First-principles data

[DFT (r2SCAN)] RbSr2BiO5 in Immm: Fröhlich polaron coupling constant α_e of conduction-band electrons = 2.55, large electron polaron binding energy = 128.4 meV, Fröhlich polaron mass for electrons = 1.003 m_e, mean longitudinal optical phonon energy ħω_LO = 49 meV, ε_∞ (polaron model input) = 3.75, static dielectric constant used in the polaron calculation = 13.1